Computed values

Sn2Te5 (space group C2/m) by r2SCAN+rVV10 → shear modulus 11.3 GPa, tensile modulus 28.6 GPa, Poisson ratio 0.27, D_calc 5.93 g/cm^3, incompressibility K 19.8 GPa, universal anisotropy factor A_U 1.9
Ni8ScCa3 (space group R3m, rhombohedral) by r2SCAN → shear modulus 44.6 GPa, tensile modulus 118 GPa, Poisson ratio 0.32, D_calc 6.02 g/cm^3, incompressibility K 112 GPa, universal anisotropy factor A_U 0.23
CuRhB (space group Fdd2, orthorhombic) by r2SCAN → shear modulus 68 GPa, tensile modulus 183 GPa
Y3PdAgAuIn3 (space group P-6) by r2SCAN → shear modulus 40.7 GPa, tensile modulus 106 GPa, Poisson ratio 0.30, D_calc 8.39 g/cm^3, incompressibility K 87.7 GPa, universal anisotropy factor A_U 1.2